MgCoIn (Pmmm) by DFT-r2SCAN → unit-cell volume (3 atoms) 57.42 Å³
Sr2NbZrO6 (P4/mmm) by MACE-MPA-0 (machine-learned potential) → unit-cell volume 141.9 Å³, number of formula units Z 1, volume per atom 14.19 Å³
HfMoMn4Al2 (P4/mmm) by DFT-r2SCAN → unit-cell volume 120.9 Å³, number of atoms in the cell 8, volume per atom 15.11 Å³
Sc4In2CN (P-3m1) by mBEEF → unit-cell volume (Z = 1) 143.3 Å³